DFT results

* Mg2Rh4Si3 (Cmce): r²SCAN electric field gradient V_zz at Mg -0.48 ×10²¹ V/m², asymmetry parameter of the electric field gradient at Mg 0.59, Mg quadrupolar coupling magnitude 2.33 MHz, position of the highest-frequency peak in the magnesium NQR spectrum 0.659 MHz
* tetragonal lanthanum indium oxide (La₅In₃O) (I4/mcm): r²SCAN elastic modulus c11 84.6 GPa, elastic modulus c12 23.0 GPa, elastic modulus c13 36.4 GPa, elastic modulus c33 59.6 GPa, elastic modulus c44 33.3 GPa, elastic modulus c66 28.8 GPa
* monoclinic CdSbS₂Br (C2/m), CB electrons: HSE06 + spin-orbit coupling thermopower at room temperature for a doping level of 1e+18 cm⁻³ -510 μV K⁻¹, thermopower at room temperature for a doping level of 1e+19 cm⁻³ -315 μV K⁻¹, thermopower at room temperature for a doping level of 1e+20 cm⁻³ -144 μV K⁻¹, thermopower at room temperature for a doping level of 1e+21 cm⁻³ -14 μV K⁻¹
* orthorhombic calcium lanthanum gallium silicide (CaLa₃GaSi₃) (Pmm2): r²SCAN elastic modulus c11 122 GPa, elastic modulus c12 40.0 GPa, elastic modulus c13 27.5 GPa, elastic modulus c22 110 GPa, elastic modulus c23 41.7 GPa, elastic modulus c33 109 GPa